Computed values

With GGA-PBE, we obtain for cubic caesium auride (space group No. 225) a unit cell volume (Z = 4) of 410.4 Å³ and a volume per atom of 51.30 Å³.